[ensemble Monte Carlo (on r²SCAN's valleys corrected by HSE06)] Li2Ga3AlAs2Te4 [No. 8], bands: hse06, direction: fastest, kelvin: 300, field: 100, length: 50: electron ⟨v⟩ over the first 50 nm travelled at F = 100 kV/cm = 1.91 10⁷ cm/s, MC-simulated electron mobility μn along the applied field = 1300 cm2/V·s